Simulation summary

| Formula | Space group | Method | Remark | Result |
|---|---|---|---|---|
| Pt4Cu3Al | I4/mmm | r²SCAN | - | magnetic moment 0.00 μB per formula unit |
| SrCa2CuSi2O8 | P-3m1 | BLYP | doubtful: the run may have ended in a false, metastable or unconverged electronic or spin state | net magnetic moment per formula unit 0.00 μB |
| MnS2 | Fd-3m | r²SCAN+rVV10 | the magnetic order is undecided | net magnetic moment 3.0 μB per formula unit |
| K3Na3VCl8 | R-3m | r²SCAN+U+rVV10 | - | total spin moment per formula unit 3.0 μB |
| NaLaCu2As2 | Pnnm | r²SCAN | - | net moment 0.00 μB/formula unit |
| NaMgAlP2 | P21/c | r²SCAN | - | total magnetic moment per formula unit 0.00 μB |
| Mg2Mn2S3Se | Cm | HSE06 | - | magnetic moment 0.00 μB per formula unit |
| RuRhAgCu | F-43m | r²SCAN | another spin order may be lower | net moment 3.23 μB/formula unit |
| RbPt2S3 | R-3m | r²SCAN+rVV10 | - | magnetic moment per formula unit 0.00 μB |
| MnFe2Al3 | Cmmm | HISS | - | net moment per formula unit 0.00 μB |
| Ca2PdSiI | R3m | r²SCAN | - | net magnetic moment 0.00 μB/formula unit |
| Cs2KNi3F9 | P6_3/mmc | r²SCAN | - | total magnetic moment per formula unit 0.00 μB |
| Gd2Co2NiSi5 | C2/c | PBE+U | - | magnetic moment 0.00 μB per formula unit |
| FeCl2F6 | R-3 | PBEsol+SOC | another spin order may be lower | total magnetic moment 2.00 μB/formula unit |
| CsMnBr3 | P63/mmc | LDA+U | not the ground state | magnetic moment per formula unit 5.0 μB |
| Li3Sc(BO3)2 | P2_1/c | r²SCAN+rVV10 | - | total magnetic moment per formula unit 0.00 μB |
| matlockite-type CeOCl | - | PBEsol+SOC | - | net magnetic moment 0.93 μB/formula unit |
| VAu3 | P6_3/mmc | LDA | not the ground state | net magnetic moment per formula unit 2.36 μB |
| LiSrAlSb2 | P2/m | PBE | - | magnetic moment 0.00 μB per formula unit |
| Heusler Rh2MnGe | Fm-3m | HSE06+D3 | - | magnetic moment per formula unit 5.06 μB |
| Cu3CoGe4O12 | Im-3 | r²SCAN | - | magnetic moment 6.0 μB per formula unit |
| HfSc2Mn3Ge3 | Amm2 | TPSS | another spin order may be lower | magnetic moment per formula unit 7.83 μB |
| In2CrBr4 | I4/mmm | r²SCAN+U+rVV10 | - | net magnetic moment 4.00 μB per formula unit |
| Rb2NiPbO4 | P2/m | r²SCAN | another spin order may be lower | magnetic moment per formula unit 2.0 μB |